DFT results

We ran r²SCAN+rVV10 on C$_8$H$_6$MoO$_3$ (#14) and found that its hole mass (along b) is 9.4 m_e, its hole mass (along [10−1]) is 31 m_e and its hole mass (along [101]) is 48 m_e.

When KCrMo$_2$O$_8$ (#164) is calculated with r²SCAN+U, the hole mass (in the ab plane) is 3.3 m_e.

When Cs$_2$ThW$_3$O$_{12}$ (#166) is calculated with r2SCAN meta-GGA, the hole mass (in the ab plane) is 3.2 m_e and the hole mass (along c) is 1.4 m_e.

When Sr2Sb3 (P21/c) is calculated with r²SCAN+rVV10, the hole mass (at 18° from the normal to the ab plane) is 0.32 m_e, the hole mass (at 18° from a) is 0.44 m_e and the hole mass (along b) is 0.47 m_e.